DFT results

r2SCAN+rVV10 predicts that Ba4TiBi4 (space group #218) has a 5p-projected electron count per Ba site in the occupied bands of 6.0, a centroid of the occupied Ba 5p PDOS (E_VBM = 0) of -13.46 eV, a 3d-projected electron count per Ti site in the occupied bands of 2.8, a centroid of the occupied Ti 3d PDOS (E_VBM = 0) of -1.14 eV, a 6s-projected electron count per Bi site in the occupied bands of 1.8 and a centroid of the occupied Bi 6s PDOS (E_VBM = 0) of -9.66 eV.
DFT-r2SCAN predicts that ScZrMnSi2 (space group C2/m) has a 3p-projected electron count per Si site in the occupied bands of 3.2 and a centroid of the occupied Si 3p PDOS (EF = 0) of -3.32 eV.
r2SCAN+U gives FeVO4 (space group I-4) a 3d-projected electron count per Fe site in the occupied bands of 5.6, a centroid of the occupied Fe 3d PDOS (E_VBM = 0) of -4.89 eV, a 3d-projected electron count per V site in the occupied bands of 2.9, a centroid of the occupied V 3d PDOS (E_VBM = 0) of -2.93 eV, a 2p-projected electron count per O site in the occupied bands of 4.9 and a centroid of the occupied O 2p PDOS (E_VBM = 0) of -1.94 eV.
r2SCAN+rVV10 gives LiIn(IO3)4 (space group #2) a 5s-projected electron count per In site in the occupied bands of 0.5, a centroid of the occupied In 5s PDOS (E_VBM = 0) of -5.61 eV, a 5p-projected electron count per In site in the occupied bands of 0.7, a centroid of the occupied In 5p PDOS (E_VBM = 0) of -4.14 eV, a 5p-projected electron count per I site in the occupied bands of 2.2 and a centroid of the occupied I 5p PDOS (E_VBM = 0) of -5.02 eV.
DFT-r2SCAN predicts that La2V2N3 (space group #12) has a 2p-projected electron count per N site in the occupied bands of 4.0 and a centroid of the occupied N 2p PDOS (EF = 0) of -4.38 eV.
DFT-r2SCAN predicts that Ni3Rh2Pt4 (space group #12) has a 3d-projected electron count per Ni site in the occupied bands of 8.7, a centroid of the occupied Ni 3d PDOS (EF = 0) of -2.11 eV, a 4d-projected electron count per Rh site in the occupied bands of 8.2, a centroid of the occupied Rh 4d PDOS (EF = 0) of -3.00 eV, a 5d-projected electron count per Pt site in the occupied bands of 8.9 and a centroid of the occupied Pt 5d PDOS (EF = 0) of -3.72 eV.
DFT-r2SCAN gives LaIn(PO4)2 (space group P-3) a 5p-projected electron count per In site in the occupied bands of 0.7, a centroid of the occupied In 5p PDOS (E_VBM = 0) of -4.77 eV, a 3p-projected electron count per P site in the occupied bands of 1.0, a centroid of the occupied P 3p PDOS (E_VBM = 0) of -4.69 eV, a 2p-projected electron count per O site in the occupied bands of 4.9 and a centroid of the occupied O 2p PDOS (E_VBM = 0) of -2.42 eV.
r2SCAN+U predicts that β-NiB4O7 has a 3d-projected electron count per Ni site in the occupied bands of 8.2, a centroid of the occupied Ni 3d PDOS (E_VBM = 0) of -2.58 eV, a 2p-projected electron count per B site in the occupied bands of 1.1, a centroid of the occupied B 2p PDOS (E_VBM = 0) of -6.39 eV, a 2p-projected electron count per O site in the occupied bands of 4.9 and a centroid of the occupied O 2p PDOS (E_VBM = 0) of -4.12 eV.
DFT-r2SCAN predicts that ScGaSi (space group #12) has a 3p-projected electron count per Si site in the occupied bands of 2.9 and a centroid of the occupied Si 3p PDOS (EF = 0) of -4.17 eV.
DFT-r2SCAN predicts that Fe7Ge (space group I4/mmm) has a 3d-projected electron count per Fe site in the occupied bands of 6.8, a centroid of the occupied Fe 3d PDOS (EF = 0) of -2.64 eV, a 4s-projected electron count per Ge site in the occupied bands of 1.5, a centroid of the occupied Ge 4s PDOS (EF = 0) of -9.88 eV, a 4p-projected electron count per Ge site in the occupied bands of 3.3 and a centroid of the occupied Ge 4p PDOS (EF = 0) of -4.65 eV.
DFT-r2SCAN predicts that Y2Sc2Ga2O (space group #139) has a 4d-projected electron count per Y site in the occupied bands of 1.8, a centroid of the occupied Y 4d PDOS (EF = 0) of -2.05 eV, a 3d-projected electron count per Sc site in the occupied bands of 1.7, a centroid of the occupied Sc 3d PDOS (EF = 0) of -2.60 eV, a 4s-projected electron count per Ga site in the occupied bands of 1.2 and a centroid of the occupied Ga 4s PDOS (EF = 0) of -6.37 eV.
DFT-r2SCAN predicts that CoRh4Ge2 (space group #166) has a 4p-projected electron count per Ge site in the occupied bands of 2.7 and a centroid of the occupied Ge 4p PDOS (EF = 0) of -4.31 eV.